First-principles data

Task: estimate the r²SCAN+rVV10 result for 2H-BaMnO3 (space group P63/mmc).
Answer: unit cell volume 133.5 Å³ and number of formula units Z 2

Q: What does DFT-r2SCAN give for NaCl-type BaO?
A: The unit cell volume is 170.4 Å³ and the number of formula units Z is 4.

Q: What does HSE06+D3(BJ) give for Ca<sub>2</sub>SCl<sub>2</sub> (space group R-3m)?
A: The unit cell volume (hexagonal axes, Z = 3) is 370.9 Å³.

Task: estimate the DFT-HSE06 result for YSi<sub>3</sub> (space group Pm-3m).
Answer: unit cell volume 70.10 Å³ and number of atoms in the cell 4

Task: estimate the revTPSS result for WCl6 (space group R-3) (remark: it relaxed far from the starting structure).
Answer: unit cell volume (hexagonal axes, Z = 3) 926.7 Å³

Q: What does r²SCAN+rVV10 give for ScGeTe<sub>3</sub> (space group P-31m)?
A: The unit cell volume is 311.3 Å³ and the number of formula units Z is 2.

Task: estimate the DFT-PBE result for rock salt AgF.
Answer: unit cell volume (8 atoms) 126.0 Å³

Q: What does PET-OMat-S (machine-learned potential) give for Nb2CAs MAX phase (space group P63/mmc)?
A: The unit cell volume (Z = 2) is 116.8 Å³ and the volume per atom is 14.60 Å³.

Q: What does HSEsol give for MgZnPb (space group P6<sub>3</sub>/mmc)?
A: The unit cell volume is 130.8 Å³, the number of formula units Z is 2 and the volume per atom is 21.79 Å³.

Q: What does DFT-PBEsol give for AgZnPS<sub>4</sub> (space group I-4)?
A: The unit cell volume (14 atoms) is 299.1 Å³.

Q: What does DFT-r2SCAN give for ZrOs<sub>3</sub>B<sub>2</sub> (space group P6/mmm)?
A: The unit cell volume (Z = 1) is 77.16 Å³ and the volume per atom is 12.86 Å³.

Q: What does MACE-MPA-0 (machine-learned potential) give for L12 TiCo3 (space group Pm-3m)?
A: The unit cell volume (Z = 1) is 46.68 Å³.

Task: estimate the Stillinger-Weber (force field) result for CdZnS<sub>2</sub> (space group R3m).
Answer: unit cell volume (hexagonal axes) 265.9 Å³ and number of formula units Z 3

Q: What does r²SCAN+rVV10 give for Na<sub>2</sub>LiAlF<sub>6</sub> (space group P-1)?
A: The unit cell volume is 225.2 Å³, the number of atoms in the cell is 20 and the volume per atom is 11.26 Å³.

Task: estimate the SevenNet-l3i5 (machine-learned potential) result for Zr3Mo5 (space group Im-3m).
Answer: unit cell volume 287.6 Å³, number of formula units Z 2 and volume per atom 17.98 Å³

Task: estimate the DFT-PBE result for LiPd<sub>2</sub>As (space group Fm-3m).
Answer: unit cell volume (16 atoms) 233.0 Å³